Computed values

formula	space group	method	result
Hf2C	Fd-3m	r²SCAN	cell volume V 790.1 Å³; number of atoms in the cell 48
Ba2SnI6	P-3m1	r²SCAN+rVV10	volume of the unit cell 854.8 Å³; number of formula units Z 2; volume per atom 47.49 Å³
CsAu	P213	r²SCAN	unit cell volume (8 atoms) 326.5 Å³; volume per atom 40.81 Å³
MgIn2Se2Te2	P1	DFT-LDA	unit cell volume (7 atoms) 212.5 Å³; volume per atom 30.36 Å³